compound	symmetry	case	functional	remark	result
Sn2MgO5	No. 63	-	r2SCAN meta-GGA	-	elongation of the equilibrium crystal habit 1.04; degree of flatness of the equilibrium particle shape 1.44; Wulff area fraction of the main facet family 52 %; area-averaged γ of the equilibrium crystal shape (ECS) 1.08 J/m^2; formation energy of a 5 nm nanoparticle -1.975 eV/atom; ECS sphericity 0.872
GaCu2Zr	No. 225	[111] axis strained by -2.25%, remaining dimensions unchanged	HSE06 hybrid DFT	-	minimum optical phonon frequency ω_min at the Γ point (imaginary modes negative) 146.1 cm-1
GaAuMg2La	No. 107	-	r2SCAN meta-GGA	-	L* value 83; a* value -1; b* (CIELAB color) 4; chroma (C*_ab) 4
Ta4GaTe4S4	No. 216	-	r2SCAN+rVV10	-	E_coh per atom 5.32 eV/atom; crystal density 7.49 g/cm³; SOC-corrected formation energy -0.799 eV/atom
tetragonal cesium strontium chloride	-	-	PBEsol+D3	-	E_form -2.64 eV/atom
PZT 50/50 (Pb2ZrTiO6)	No. 99	zirconium-site niobium	r2SCAN with HSE06 band edges	further charges may be stable	zero-phonon transition energy for hole capture by the q = 0 defect 2.83 eV; reorganisation energy λ for hole capture by a centre of charge 0 0.68 eV; ⟨ħω⟩ (h⁺ capture, initial q = 0) 80 meV; lower bound on the Huang–Rhys factor S for hole capture in charge state 0 8.4; PL peak position for radiative hole capture by the 0 charge state 2.16 eV
U5Re3C8	P4/mbm	-	r2SCAN meta-GGA	-	net spin magnetisation including spin-orbit coupling 1.54 μB per formula unit
lithium orthotantalate (Li3TaO4)	No. 12	absolute temperature 300 K	r2SCAN meta-GGA	-	κ-weighted median phonon group velocity for transport along the least conductive direction 2.3 km s⁻¹; τ_median of heat carriers along the axis of smallest κ 3.9 ps
Si3C	No. 12	-	PET-OMat-S (machine-learned potential)	without LO-TO splitting	highest optical phonon frequency at Γ 681 cm-1
Sn5Ga2Ca5	No. 12	-	r2SCAN meta-GGA	-	L* value 80; a* value 1; b* (CIELAB color) 1; chroma (C*_ab) 2
C14H9BrN2O2	No. 4	-	HSE06 hybrid DFT	-	calculated E_gap 3.82 eV
BaSr2Y6O12	P-6	-	r2SCAN meta-GGA	-	11 component of the elastic stiffness tensor in Voigt notation 189 GPa; 12 component of the elastic stiffness tensor in Voigt notation 71.0 GPa; 13 component of the elastic stiffness tensor in Voigt notation 80.9 GPa; 33 component of the elastic stiffness tensor in Voigt notation 278 GPa; 44 component of the elastic stiffness tensor in Voigt notation 64.7 GPa
Ni2Ba5	No. 15	-	r2SCAN meta-GGA	-	N(E_F) 0.78 per eV per atom
Sn4AgRh3Sr2	No. 115	-	r2SCAN meta-GGA	-	R at λ = 450 nm 43 %; R at λ = 550 nm 58 %; R at λ = 633 nm 59 %; R at λ = 650 nm 60 %
InGd	No. 123	-	r2SCAN meta-GGA	-	average interband contribution to Im(ε) in the 800–2500 nm range 26
C10H9ClO3	No. 2	-	r2SCAN+rVV10	-	bulk elastic modulus 15 GPa